DFT results

tetragonal CdK2SiTe4 (No. 121) (+2% (110) biaxial strain) was studied in HSE06, where its strain component in the direction normal to (110) equals -1.210 %.